Computed values

| Formula | Space group | Case | Theory | Emission width at 300 K (hole capture at charge -1) [eV] |
|---|---|---|---|---|
| In2 Se3 | Cc, No. 9 | Fe(In) center, site 4a at 0.03 0.26 0.5 | r²SCAN+rVV10 with HSE06 band edges | 0.23 |